Crystal & Space group & experiment & Theory & Frequency of the strongest Raman-active phonon [cm^-1] & Area % of the strongest Raman peak & Scattering efficiency of the strongest Raman line [×10⁻⁹ per cm per sr] & Spectrally integrated Raman efficiency (all bands) [×10⁻⁹ per cm per sr] & Mean ε$_{∞}$ \\
\hline
La$_{2}$Al$_{2}$GeS$_{8}$ & Cmc2$_{1}$ & - & r²SCAN & 340 & 25 & 800 & 3200 & 5.93 \\
ZnMoTeO$_{6}$ & P2$_{1}$2$_{1}$2 & - & r²SCAN+rVV10 and r²SCAN & 975 & 24 & 710 & 2900 & 4.62 \\
chalcopyrite CdSiAs$_{2}$ & - & electronic permittivity = 11.6 (in the basal plane) & r²SCAN & 83 & 24 & 980 & 4100 & 11.43 \\
Dy(HCO$_{2}$)$_{3}$ & R3m & - & r²SCAN & 3067 & 27 & 99 & 360 & 2.97 \\
Sn3GeS4 & Pm & - & r²SCAN+rVV10 and r²SCAN & 221 & 18 & 11000 & 62000 & 12.21 \\
YSc(AsO$_{4}$)$_{2}$ & I-4m2 & - & r²SCAN & 916 & 25 & 130 & 510 & 3.59 \\
Ba$_{2}$TiGe$_{2}$O$_{8}$ & P4bm & - & r²SCAN & 226 & 20 & 83 & 420 & 3.28 \\
IrP3O9 & P-1 & - & r²SCAN & 261 & 14 & 46 & 330 & 2.78 \\